At the Boltzmann equation in r2SCAN, with Hf's mass set to 91.2 level, β-hafnium molybdate (temperature: 300, mass of: Hf, mass: 91.2) shows a coherence fraction κC/(κP + κC) at 300 K from r2SCAN BTE calculations with one element's mass modified of 18.70 %, a r2SCAN BTE 4ph share of heat-carrying phonon scattering at T = 300 K with mass substitution on one element of 18.6 %, a phonon MFP at 50% κL accumulation at 300 K from the r2SCAN BTE with the atomic mass of one element modified of 10.9 nm, a r2SCAN phonon thermal conductivity in the a direction at 300 K from Boltzmann transport theory with one element's mass artificially altered of 2.50 W/mK, a κL along b at 300 K (r2SCAN, phonon BTE, modified mass for one element) of 2.05 W/mK and a κL along c at 300 K (r2SCAN BTE, mass of one atomic species changed) of 2.72 W/mK.